r2SCAN+rVV10 gives a film of cubic RuSi(110) on hexagonal BeO(11-20) a work of separation of 0.59 J/m², a shortest distance across of 1.79 Å and an interface dipole of 1.82 eV. r2SCAN gives PbHfSi2O8 [No. 143] (remark: doubtful) a hole mass (harmonic mean over directions) of 3.455 m_e. r2SCAN predicts that CuLuS2 [No. 62] (calculated at 300 K) has a frequency below which heat is carried (50%) of 36 cm-1 and a frequency below which heat is carried (90%) of 102 cm-1. PBEsol gives Al4LaY [No. 216] a density of states within about 0.2 eV of the Fermi level of 0.705 states/eV per atom. r2SCAN shifted to the HSE06 gap gives Zn2CuCa2P3 [No. 194] a computed onset above band gap of 1.45 eV, an onset of direct absorption at 10 per μm of 2.78 eV, a direct absorption at 589 nm of 0.37 per μm and an efficiency of an ideal solar cell 0.5 μm thick by direct absorption of 6.7 %. r2SCAN gives Ti6CON [No. 102] a bulk modulus of 202 GPa. r2SCAN predicts that a dilute Al solute in Mg3La2Ca [No. 123] (remark: it replaces Mg) has a heat of solution at saturation of 0.17 eV and a change of volume of -9.5 Å³ per solute atom. r2SCAN+rVV10 predicts that the α-MoB-type WB(110)–Sr(111) interface has a work of separation of 2.12 J/m², a work of adhesion (at most twice the metal's surface energy) of 0.86 J/m², a contact angle of 0 degrees and a spacing of 2.27 Å. r2SCAN predicts that a neutral vacancy on the Al sublattice in Al5Gd3O12 garnet (lattice site 24d, (x, y, z) = (0.38, 0, 0.25), μ_Al at the Al-rich limit) has a defect formation energy of 12.05 eV. r2SCAN+rVV10 predicts that Bi5Ag2Ca5 [No. 12] has a unscreened plasma energy of free electrons of 2.30 eV, a least unscreened plasma energy over polarisations of 1.74 eV, a lowest plasmon of 11.89 eV, a sunlight absorbed by an opaque piece of 53 %, a daylight through a 10 nm film of 25 % and a width of hyperbolic range of 0.06 eV. r2SCAN with HSE06 band edges predicts that the 4H-SiC(000-1)/Cr3Si interface (remark: this method failed its lab check) has an electron barrier of 1.18 eV and a hole barrier of 1.95 eV. HSE06 with spin–orbit coupling gives the GaN/In0.3125Al0.1875Ga0.5N heterojunction, strained to In0.25Ga0.75N (0001) (remark: this method failed a lab check: barrier for holes) a hole barrier from the first layer into the second of -0.0282 eV. r2SCAN gives Al2CoS4 [No. 227] a shear modulus of 48.8 GPa, a Young's modulus of 125 GPa, a Poisson ratio of 0.28, a density of 3.23 g/cm³, a hydrostatic bulk modulus of 93.2 GPa and a universal anisotropy index of 0.85. r2SCAN predicts that Sn4Mn4Pr3 [No. 71] has an energy of formation of -0.54 eV/atom. r2SCAN with spin–orbit coupling gives electrons in CuYCaSeS2 [No. 63] a Seebeck coefficient at 300 K (doping 1e+18 per cm³) of -497 μV/K, a Seebeck coefficient at 300 K (doping 1e+19 per cm³) of -301 μV/K, a Seebeck coefficient at 300 K (doping 1e+20 per cm³) of -122 μV/K and a Seebeck coefficient at 300 K (doping 1e+21 per cm³) of -30 μV/K. r2SCAN predicts that Sn2CdHgSe4 [No. 12] has a density of 6.918 g/cm³, a mean distance to the nearest neighbour of 2.753 Å, a lattice constant a of 13.95 Å, a lattice constant b of 4.158 Å, a lattice constant c of 7.227 Å and a β of the conventional cell of 97.22 °.